First-principles data

BaPtPb3 in I4mm was studied in r2SCAN, where its volume-normalised absorption cross-section of a small spherical particle in water over 400–700 nm equals 17 μm²/μm³ and its volume-normalised absorption cross-section of a small spherical particle in water over 700–1350 nm equals 4.6 μm²/μm³. Y8Si3AsTe3 in R-3m was studied in r2SCAN+rVV10, where its volume-normalised absorption cross-section of a small spherical particle in water over 400–700 nm equals 16 μm²/μm³ and its volume-normalised absorption cross-section of a small spherical particle in water over 700–1350 nm equals 6.1 μm²/μm³. Ca3Au4Si2 in C2/m was studied in r2SCAN, where its volume-normalised absorption cross-section of a small spherical particle in water over 400–700 nm equals 29 μm²/μm³ and its volume-normalised absorption cross-section of a small spherical particle in water over 700–1350 nm equals 5.1 μm²/μm³. Within r2SCAN, Sc2TiAl9 in P4/mmm is found to have a volume-normalised absorption cross-section of a small spherical particle in water over 400–700 nm of 11 μm²/μm³ and a volume-normalised absorption cross-section of a small spherical particle in water over 700–1350 nm of 6.0 μm²/μm³.